Crystal, Space group, Theory, Remark, Result
tetragonal CaMnRuAs2, #119, r²SCAN, -, net moment 0.00 μB/formula unit
rhombohedral KErTe2, #166, PBEsol, other calculations of this phase find no net moment, total spin moment per formula unit 2.84 μB